DFT results

At the rev-vdW-DF2 level, GeH3Cl [Cmc2_1, #36] (remark: without LO-TO splitting) shows a highest zone-center phonon of 2113 cm⁻¹.
At the DFT-r2SCAN level, Ag7AlF12 [P-1, #2] (remark: without LO-TO splitting) shows a highest zone-center phonon of 570 cm⁻¹.